tetragonal pentatungsten trisilicide (110)/orthorhombic Cu$_3$Al(100) junction by r2SCAN+rVV10 -> separation work 3.71 J/m2, minimum distance across the interface d$_{min}$ 2.39 angstrom, interfacial contact potential -0.267 eV
cubic cobalt monosilicide (100)/tetragonal pentamolybdenum trisilicide (100) junction by r2SCAN+rVV10 -> separation work 4.26 J/m2, minimum distance across the interface d$_{min}$ 2.29 angstrom, interfacial contact potential 0.28 eV